DFT results

DFT (r2SCAN) predicts that LaYCu2O4 (P-3m1) has a unit cell volume (Z = 1) of 133.9 Å³.
DFT (r2SCAN) predicts that Hg2SSe (P-4m2) has a unit cell volume of 111.0 Å³, a number of formula units Z of 1 and a volume per atom of 27.75 Å³.